First-principles data

compound & space group & theory & remark & result \\
\hline
Sc2InN & R-3m & r2SCAN & - & lowest optical phonon at the zone centre (negative if imaginary) 98.99 cm⁻¹; resistivity from phonons at 300 K (in the basal plane) 15.76 μΩ cm; resistivity from phonons at 300 K (along c) 43.58 μΩ cm; electron-phonon coupling constant λ 0.327; electrons' mean free path at 300 K 7.053 nm \\
Ca5CrN5 & C2/m & r2SCAN & - & energy above hull 24 meV/atom; cohesive energy 4.52 eV/atom; density 2.70 g/cm³ \\
GdCmS3 & Pnma & r2SCAN & - & nearest neighbours (Gd–S) 2.76 Å; nearest neighbours (Cm–S) 2.78 Å \\
W3Se4 & P6_3/m & r²SCAN+SOC & doubtful: the average over energy may be far from the value at the Fermi level itself, and can even change the other way & density of states within about 0.4 eV of the Fermi level 0.509 states/eV per atom \\
Y8PtP3Te4 & R-3m & r²SCAN+rVV10 & - & net spin moment (with spin-orbit coupling) 0.66 μB per formula unit \\
MnIn2SbO8 & Cmmm & r²SCAN+U & - & field gradient Vzz (Mn) 4.87 ×10²¹ V/m²; field gradient's asymmetry (Mn) 0.81; quadrupole coupling size (Mn) 38.9 MHz; highest NQR line (Mn) 10.6 MHz; field gradient Vzz (In) 4.12 ×10²¹ V/m²; field gradient's asymmetry (In) 0.19 \\
Sr4Ga3Sn & Pmm2 & r2SCAN & - & elastic constant (C11) 79.1 GPa; elastic constant (C12) 16.5 GPa; elastic constant (C13) 18.3 GPa; elastic constant (C22) 56.3 GPa; elastic constant (C23) 23.8 GPa; elastic constant (C33) 51.6 GPa \\
LaY2P & R-3m & r²SCAN+rVV10 & - & field gradient Vzz (P) 1.28 ×10²¹ V/m²; field gradient's asymmetry (P) 0.00 \\